Task: estimate the r2SCAN+rVV10 result for C₁₂H₂₀Cl₂CuN₄O₁₂ (P1̄).
Answer: conventional cell volume 474.3 Å³, number of formula units Z 1 and volume per atom 9.300 Å³

Task: estimate the SevenNet-0 (machine-learned potential) result for ordered Si₀.₅Sn₀.₅ (P6₃mc).
Answer: unit cell volume (4 atoms) 110.8 Å³